First-principles data

Q: What does r²SCAN give for La5MgCu4 (#123)?
A: The colour CIELAB (L*) is 78, the colour CIELAB (a*) is 0.00, the colour CIELAB (b*) is -2 and the colour CIELAB (C*) is 2.

Q: What does r²SCAN+rVV10 give for the (10-11) surface of InGaS3 (P61)?
A: The surface energy is 0.57 J/m2.

Task: estimate the HSE12 result for InAl2N3 (#164) (+0.8% uniaxial strain along [11-20]).
Answer: theoretical smallest direct gap 4.566 eV

Task: estimate the HSE result for RbCrMo2O8 (#147).
Answer: sizes of the largest moments within atomic spheres (Cr) 2.41 μB